Simulation summary

Crystal & Space group & Functional & Result \\
\hline
Cu5Li2O14Si4 & P-1, no. 2 & r2SCAN+U & unit cell volume 270.2 Å³; number of formula units Z 1 \\
B8Cd12Ge17O58 & P-4, no. 81 & r2SCAN+D4 & unit cell volume 1046 Å³; number of atoms in the cell 95 \\
CeV2 & P6/mmm, no. 191 & GGA-PBEsol & unit cell volume 54.39 Å³; number of formula units Z 1; volume per atom 18.13 Å³ \\
CuZn3O4 & C2/m & PET-OMat-S (machine-learned potential) & unit cell volume (Z = 2) 165.7 Å³ \\
NiAl3 (nickel trialuminide) & Cmmm, no. 65 & AM05 & unit cell volume 110.9 Å³; number of atoms in the cell 8 \\
MnMoO4 (manganese molybdate) & Cmmm, no. 65 & LDA & unit cell volume (12 atoms) 116.5 Å³ \\
Al2BN3 & Cmc2_1, no. 36 & MACE-MPA-0 (machine-learned potential) & unit cell volume 211.5 Å³; number of formula units Z 4 \\
F2O6PtS2 & P-3, no. 147 & LDA & unit cell volume 137.4 Å³; number of formula units Z 1 \\
BIrK & P6_3/mmc, no. 194 & r²SCAN & unit cell volume 114.5 Å³; number of formula units Z 2; volume per atom 19.09 Å³ \\
HN2SiZr4 & Cmcm, no. 63 & r²SCAN & unit cell volume 436.5 Å³; number of atoms in the cell 32 \\
C28H20Cl8N4O10 & P-1 & r2SCAN+rVV10 & unit cell volume (Z = 1) 809.9 Å³; volume per atom 11.57 Å³ \\
Zr (zirconium) & Fm-3m, no. 225 & r²SCAN & unit cell volume (4 atoms) 93.25 Å³ \\
CN2Nb2W & Amm2, no. 38 & PET-OMat-S (machine-learned potential) & unit cell volume 132.1 Å³; number of atoms in the cell 12 \\
B5InP6 & Amm2, no. 38 & GFN1-xTB (tight binding) & unit cell volume 421.0 Å³; number of formula units Z 2 \\
Co12TaTi3 & R-3m, no. 166 & SevenNet-0 (machine-learned potential) & unit cell volume (hexagonal axes, Z = 3) 564.0 Å³; volume per atom 11.75 Å³ \\
ZrTi4N5 & I4/m & r²SCAN & unit cell volume 201.2 Å³; number of formula units Z 2 \\
Ba2CsPd2Si15 & F-43m, no. 216 & r2SCANh & unit cell volume 3418 Å³; number of atoms in the cell 160 \\
Ti2CuZn3 & R-3m & HSE & unit cell volume (hexagonal axes, Z = 3) 265.9 Å³ \\
Ba2AgInO4 & P4/mbm & r²SCAN & unit cell volume (Z = 2) 296.8 Å³ \\
AlBrCuGaS3 & Cm, no. 8 & PET-MAD-S 1.6 (machine-learned potential) & unit cell volume (14 atoms) 301.3 Å³ \\
ZrN (zirconium nitride) & P6_3/mmc, no. 194 & GGA-PBE & unit cell volume 48.46 Å³; number of formula units Z 2 \\
KMnP & P4/nmm, no. 129 & r2SCAN+rVV10 & unit cell volume 133.7 Å³; number of formula units Z 2 \\
AgCa2IO6 & Fm-3m, no. 225 & GGA-PBEsol & unit cell volume 543.5 Å³; number of atoms in the cell 40; volume per atom 13.59 Å³ \\
C7H7BrO & P2_1, no. 4 & r2SCAN+rVV10 & unit cell volume 335.0 Å³; number of atoms in the cell 32; volume per atom 10.47 Å³ \\
Lu2MnO6Zn & P2_1/c, no. 14 & r²SCAN & unit cell volume 212.8 Å³; number of formula units Z 2 \\
cubic perovskite LAO & - & GGA-PBEsol & unit cell volume 53.46 Å³; number of formula units Z 1; volume per atom 10.69 Å³ \\
CdMg3S4 & P-43m, no. 215 & r²SCAN & unit cell volume 186.6 Å³; number of formula units Z 1; volume per atom 23.32 Å³ \\
Sb3SeTe2 & P-3m1, no. 164 & rev-vdW-DF2 & unit cell volume (12 atoms) 372.0 Å³; volume per atom 31.00 Å³ \\
CuH4Sr & I4/mcm, no. 140 & GGA-PBEsol & unit cell volume (24 atoms) 279.5 Å³; volume per atom 11.65 Å³ \\
In4PAs2Sb & P-4m2 & MACE-MPA-0 (machine-learned potential) & unit cell volume 243.3 Å³; number of formula units Z 1 \\
Bi2Na4Sr & I4_1/amd, no. 141 & HSE06+D3 & unit cell volume 796.3 Å³; number of atoms in the cell 28; volume per atom 28.44 Å³ \\
OsOCl2 & Immm & rev-vdW-DF2 & unit cell volume 148.0 Å³; number of atoms in the cell 8; volume per atom 18.51 Å³ \\